First-principles data

According to r²SCAN, SrMgSi<sub>2</sub> in Pnma has a shortest Si–Si bond length of 2.42 angstrom, a minimum Mg–Si interatomic distance of 2.71 angstrom and a minimum Sr–Si interatomic distance of 3.22 angstrom. According to r2SCAN+DMFT at 600 K, Nb<sub>4</sub>O<sub>5</sub> in P4<sub>2</sub>/nmc has a percentage of magnetic-ion-derived states at the poorer edge of the DMFT gap E<sub>g</sub>, reported as 0 if E<sub>g</sub> is zero or set by a wide band of 0.00 %. According to Stillinger-Weber (force field), Zn4S2SeTe in P3m1 has an incompressibility of 98 GPa. According to PBE0, the V<sub>In</sub>-Sn<sub>In</sub> complex in bixbyite indium oxide (remark: the host may rearrange around Sn_In–v_In(+2); the host may rearrange around v_In(+1)) has an E<sub>b</sub> for Sn<sub>In</sub><sup>•</sup> + V<sub>In</sub><sup>•</sup> ⇌ (Sn<sub>In</sub>–V<sub>In</sub>)<sup>••</sup> (isolated defects minus complex) of 0.19 eV. According to r2SCAN with spin–orbit coupling, p-type carriers in perovskite strontium tantalum oxynitride (remark: The undoped crystal's own electrons and holes change the coefficient by 10 μV/K or more up to 10¹⁸ per cm³ at 900 K, and the second set's often at heavier doping and lower temperature too. Those values hang on the gap, and on giving electrons and holes the same relaxation time. r2SCAN usually makes a gap too narrow. HSE06 gives these bands a gap of 1.94 eV) has a thermoelectric power (TEP) at 900 K with doping of 1e+18 per cubic centimetre of 654 μV/K, a thermoelectric power (TEP) at 900 K with doping of 1e+19 per cubic centimetre of 477 μV/K, a thermoelectric power (TEP) at 900 K with doping of 1e+20 per cubic centimetre of 287 μV/K and a thermoelectric power (TEP) at 900 K with doping of 1e+21 per cubic centimetre of 126 μV/K. According to r2SCAN+U, spiroffite (Mn<sub>2</sub>Te<sub>3</sub>O<sub>8</sub>) has an elastic constant C<sub>46</sub> of -0.7 GPa. According to r²SCAN, K<sub>2</sub>Al<sub>2</sub>Sb<sub>2</sub>O<sub>7</sub> in P-3m1 has a maximum polar-mode LO frequency ω<sub>LO</sub> of 1021 cm^-1. According to HSE06, CsGdFeO3 in P21/m has a calculated electronic band gap of 2.59 eV. According to r2SCAN+rVV10, PbInBr<sub>2</sub>Cl in Cmcm has a conduction-band effective mass along a of 0.25 mₑ, an electron m* (∥ b) of 0.47 mₑ and an electron effective mass along the c axis of 2.1 mₑ. According to r2SCAN+rVV10, Cs<sub>3</sub>La<sub>2</sub>NpTe<sub>6</sub> in C2/m has an E<sub>f</sub> of -1.65 eV atom⁻¹. According to r2SCAN+U, 4H-BaSrMn<sub>2</sub>O<sub>6</sub> (300 K) has a lattice contribution to the thermal conductivity along a within one grain of size 100 nm of 3.5 W/m-K, a grain-interior phonon thermal conductivity parallel to b at 100 nm grain size of 3.5 W/m-K and a single-grain lattice thermal conductivity κ<sub>l</sub> (c axis, 100 nm grain) of 4.3 W/m-K. At the LDA level, CdZnTe2 in I-42d shows an E<sub>f</sub> of -0.40 eV atom⁻¹.